Task: estimate the r²SCAN + spin-orbit coupling result for MnCu6Au5 [Immm].
Answer: MCA constant 1.15 MJ/m³, magneto-crystalline anisotropy energy E_MCA 1.2 meV per magnetic atom, magnetocrystalline anisotropy field μ₀H_A 9.9 T, hardness parameter κ 4.12, theoretical limit of the magnetic energy product (BH)_max 17 kJ/m³ and spin magnetization 0.29 T

Task: estimate the r2SCAN meta-GGA result for Ni3Cu2Ge2 [R-3m].
Answer: reflectance at 450 nm 44 %, reflectance at 550 nm 52 %, reflectance at 633 nm 50 % and reflectance at 650 nm 50 %

Task: estimate the r2SCAN meta-GGA result for Sc2NiSb [Amm2].
Answer: lowest optical phonon frequency at Γ (imaginary shown as negative) 92.61 cm⁻¹

Q: What does r2SCAN meta-GGA give for ZnInAsTe [R3m]?
A: The shear modulus μ is 26 GPa and the Young's modulus (Y) is 68 GPa.

Q: What does r²SCAN shifted to the HSE06 gap give for KPtO2 [Cmcm]?
A: The static refractive index n(0) is 2.66, the electronic part of the relative permittivity (ε_el) is 7.10, the double refraction at long wavelengths is 2.100, the birefringence value (Δn) at λ = 589 nm is 0.616, the optical absorption edge at 1 μm⁻¹ (direct transitions only) is 1.68 eV and the calculated onset energy in excess of the band gap E_g is 0.01 eV.

Q: What does r2SCAN meta-GGA give for SrAg6Al4Ge2O12 [C2/m]?
A: The a* value is 43.

Task: estimate the HSE06 hybrid DFT result for zinc-site samarium in Zn2Sn2As3P [C2] (remark: 4f levels left out).
Answer: (1+/0) thermodynamic transition level above the valence band edge 0.97 eV and (1+/0) thermodynamic transition level below the conduction band edge 0.00 eV

Task: estimate the r2SCAN meta-GGA result for Ba2SrRuO6 [I4/m] (T = 300 K).
Answer: lattice thermal conductivity (k_L) 1.0 W/m-K, lattice thermal conductivity κ_l in the absence of isotopic disorder 1.0 W/m-K, polycrystalline lattice thermal conductivity (100 nm grain size) 0.99 W/m-K, phononic thermal diffusivity 0.46 mm²/s, volumetric heat capacity at constant volume 2.25 MJ/(m³ K) and heat-capacity-weighted anharmonic linewidth-to-frequency ratio in percent 6.7

Q: What does r2SCAN meta-GGA give for MgNbPd6 [P4/mmm]?
A: The ρ_calc is 10.31 g cm⁻³, the energy relative to competing phases is -54 meV per atom, the cohesive energy E_c is 4.61 eV atom⁻¹ and the density of states at the Fermi level is 0.36 per eV per atom.

Task: estimate the r2SCAN meta-GGA result for La2Rh3Sn [R-3m].
Answer: absorptive part of the interband relative permittivity at 0.5 eV 37, absorptive part of the interband relative permittivity at 0.75 eV 38, absorptive part of the interband relative permittivity at 1 eV 39, absorptive part of the interband relative permittivity at 1.25 eV 32, absorptive part of the interband relative permittivity at 1.5 eV 25 and absorptive part of the interband relative permittivity at 2 eV 20

Q: What does r2SCAN meta-GGA give for PtTe [Cmcm]?
A: The orbital-resolved DOS at E_F for Pt 5d (eV⁻¹ per Pt atom) is 0.31, the orbital-resolved DOS at E_F for Te 5s (eV⁻¹ per Te atom) is 0.029 and the orbital-resolved DOS at E_F for Te 5p (eV⁻¹ per Te atom) is 0.35.

Task: estimate the r2SCAN meta-GGA result for CuBSeS [Cc] (remark: signs depend on the cell's orientation).
Answer: piezoelectric charge constant (d11) -0.9 pC/N, piezoelectric charge constant (d12) -0.3 pC/N, piezoelectric charge constant (d13) 0.7 pC/N, piezoelectric charge constant (d15) 0.4 pC/N, piezoelectric charge constant (d24) -0.4 pC/N and piezoelectric charge constant (d26) 0.9 pC/N